First-principles data

r²SCAN+U gives orthorhombic Mn2V2O7 (manganese pyrovanadate) (space group Fdd2, #43) a lead of the best altermagnetic order over the best other of -0.3 meV per magnetic atom.